Calculated properties

When Ir-193 Moessbauer spectrometry of RhIrSi in F-43m is calculated with r²SCAN, the Ir isomer shift δ (vs. Ir metal) is -0.17 mm/s and the ΔE<sub>Q</sub>(Ir) is 0.00 mm/s.

We ran r²SCAN on Ir-193 Moessbauer spectrometry of Y<sub>2</sub>IrPdIn<sub>4</sub> in Amm2 and found that its Ir isomer shift δ (vs. Ir metal) is -0.10 mm/s.